Computed values

In the lab, unstrained ZnTiO3 (LiNbO3 type, R3c) shows a = 5.095, c = 13.718 Å. In the lab, unstrained ZnTiO3 (R-3) shows a density of 5.12 g/cm³ (298 K). With DFT (r2SCAN), we obtain for LiNbO3-type ZnTiO3 [R3c] (-4.5% uniaxial strain along [0001]) a lattice parameter along the a axis of 5.140 Å, a lattice parameter c of 13.13 Å, a density ρ of 5.346 g/cm^3, a nearest-neighbor distance averaged over all atoms of 1.892 Å, a minimum distance from Ti to its nearest neighbors of 1.866 Å and a longest Ti–neighbour distance in the first coordination sphere of 1.866 Å.